Simulation summary

Compound & Symmetry & Case & Functional & Remark & Result \\
\hline
monoclinic CsTaSBr₄ & C2, no. 5 & - & r2SCAN+rVV10 & - & energy above the convex hull 26 meV/atom; cohesive energy Ec 3.96 eV atom⁻¹; ρ 4.91 g/cm3; ΔHf (incl. SOC) -1.373 eV atom⁻¹ \\
alpha-Al₂O₃ & - & Mg-Zr pair (MgAl–ZrAl) & HSE06 & shallow levels aren't counted & most positive stable charge state 1 e; lowest charge at which the defect is stable -2 e \\
CoSbO2(PO4) & I41/amd & - & r2SCAN+U+rVV10 & - & magnetic moment 0.00 μB/atom \\
tetragonal Cd₄ZnO₅ & I4, no. 79 & - & r²SCAN & signs depend on the cell's orientation & piezoelectric modulus d14 -0.1 pC/N; piezoelectric modulus d15 1.6 pC/N; piezoelectric modulus d31 7.6 pC/N; piezoelectric modulus d33 -23.6 pC/N \\
amorphous P0.8Ta0.2O2.5 on 4H-SiC & - & - & r2SCAN with hybrid band edges & a learned potential made the glass & valence-edge offset (barrier for holes) 1.197 eV \\
cubic Rb₂NaMnBr₆ & Fm3̄m, no. 225 & - & r²SCAN & - & Curie transition temperature 187 K; mean-field ordering temperature 234 K; Curie-Weiss temperature θCW 234 K; bandwidth of the spin-wave dispersion 41 meV \\
tetragonal CaIr₂Al₂ & P4/mbm, no. 127 & - & r²SCAN & - & EFG Vzz (Ca) 6.66 ×10²¹ V/m²; EFG asymmetry parameter η at the Ca site 0.00; absolute value of eQV_zz/h at the calcium nucleus 6.57 MHz; highest Ca NQR frequency 1.41 MHz; EFG Vzz (Al) -1.23 ×10²¹ V/m²; EFG asymmetry parameter η at the Al site 0.06 \\
Ni3Pd3Se8 & R-3m & - & r²SCAN & - & mean Bader atomic volume of nickel 13.2 Å3; mean Bader atomic volume of palladium 15.5 Å3; mean Bader atomic volume of selenium 22.8 Å3 \\
tetragonal Y₂Co₅P₂ & P4/mmm, no. 123 & - & r²SCAN & doubtful & mean density of states in a window of roughly ±0.2 eV centred on EF 0.392 states/eV per atom \\
orthorhombic Ti₅Si₂P₂ & Cmce, no. 64 & - & r²SCAN & - & ε″ (interband, 3 eV) 15; ε″ (interband, 5 eV) 11 \\
ScMg3Pd4 & P4/mmm & - & r²SCAN & - & optical dielectric constant (real part, 633 nm) -6.3; imaginary dielectric function ε2(633 nm) 10 \\
RhPd & P3m1 & (11-20) surface, 9.5 Å film & r2SCAN+SOC & - & work function 4.77 eV \\
tetragonal RhCu₂Ga & P4/mmm, no. 123 & - & HSE06 & - & lowest zone-center optical phonon frequency (negative if imaginary) 142.8 cm⁻¹ \\
tetragonal Cs₂SrMgBi₂ & P4̄m2, no. 115 & - & MACE-MPA-0 (machine-learned potential) & - & lowest zone-center optical phonon frequency (negative if imaginary) 40.39 cm⁻¹ \\
trigonal MgZn₄O₅ & P3m1, no. 156 & - & r2SCAN+rVV10 & - & G-modulus 42 GPa; E-modulus 116 GPa \\
C12H12N2O5 & P-1 & - & r2SCAN+rVV10 & - & closest H–O contact distance 1.03 angstrom; closest C–H contact distance 1.08 angstrom; closest O–N contact distance 1.23 angstrom; closest C–O contact distance 1.33 angstrom; NN C–C separation 1.37 angstrom \\
orthorhombic CsTmZnTe₃ & Cmcm, no. 63 & Zn monovacancy (VZn), at the allowed chemical potentials that minimize its formation energy & r2SCAN+rVV10 with HSE06 band edges & further charges may be stable & defect formation energy at mid-gap 0.07 eV \\
LiGa2 & P6222 & - & r²SCAN & - & ΔEf -0.16 eV atom⁻¹ \\
RbSrSbCl6 & P312 & - & r2SCAN+rVV10 shifted to the HSE06 gap & - & real part of the refractive index at 589 nm with the electric field perpendicular to c 1.86; RI at 589 nm (along c) 1.83 \\
orthorhombic ZrCoH₃ & Cmcm, no. 63 & - & r²SCAN & - & average partial charge on zirconium by Bader partitioning 1.83 e; average partial charge on cobalt by Bader partitioning -0.21 e; average partial charge on hydrogen by Bader partitioning -0.54 e \\
orthorhombic TaNbMo & Fmm2, no. 42 & - & the bands' velocities (r2SCAN, with PBEsol's spin-orbit correction) & - & ωp (r2SCAN + SOC correction, if any) 7.52 eV \\
cubic Rb₂CaGeBr₆ & Fm3̄m, no. 225 & - & r2SCAN+rVV10 & - & splitting of the top two valence bands 0.78 eV \\
cubic Cd₄Be₃Si₃O₁₂S & P4̄3n, no. 218 & - & r2SCAN shifted to the HSE06 gap & - & zero-frequency electronic refractive index 1.74; ε∞ 3.04; refractive index n (λ = 589 nm) 1.77; νd 40; photon energy at which the direct absorption coefficient reaches 1 μm⁻¹ 4.94 eV; computed absorption edge offset above Eg 0.28 eV \\
tetragonal Hf₂WSb & P4/mmm, no. 123 & - & PET-OMat-S (machine-learned potential) & - & K0 138 GPa \\